DFT results

Formula & Space group & Theory & Remark & Result \\
\hline
LaGdCuO4 & I4mm & DFT-HSE06 & other calculations of this phase find no net moment & magnetic moment 7.0 μB/formula unit \\
BrC$_{2}$FeGd$_{2}$ & Amm2 & DFT-PBE & - & net magnetic moment 0.00 μB per formula unit \\
Ni$_{3}$IrO$_{4}$ (nickel iridium oxide) & Pm$\bar{3}$m & DFT-r2SCAN & - & net magnetic moment 0.00 μB per formula unit \\
Ni$_{2}$Mn$_{3}$O$_{8}$ (nickel manganese oxide) & C2/m & r²SCAN+U+rVV10 & - & total magnetic moment 5.00 μB/formula unit \\
Cr$_{3}$PtN (chromium platinum nitride) & P$\bar{4}$m2 & DFT-r2SCAN & - & total magnetic moment 0.00 μB per formula unit \\
intermetallic VRuRh$_{6}$Ir & Fmm2 & DFT-r2SCAN & - & magnetic moment 0.00 μB per formula unit \\
SrRhSi$_{2}$ (strontium rhodium silicide) & Cmcm & DFT-r2SCAN & - & magnetic moment 0.00 μB per formula unit \\
Ac$_{3}$BO$_{6}$ & Cmc2$_{1}$ & DFT-r2SCAN & - & total magnetic moment 0.00 μB/formula unit \\